First-principles data

crystal & space group & method & onset of direct absorption at 1 per μm [eV] & computed onset above band gap [eV] & onset of direct absorption at 10 per μm [eV] & direct absorption at 589 nm [per μm] & efficiency of an ideal solar cell 0.5 μm thick by direct absorption [%] \\
\hline
Ca$_{2}$CdTeO$_{6}$ & #14 & r2SCAN shifted to the HSE06 gap & 4.45 & 0.68 & 4.84 & 0.00 & 0.0 \\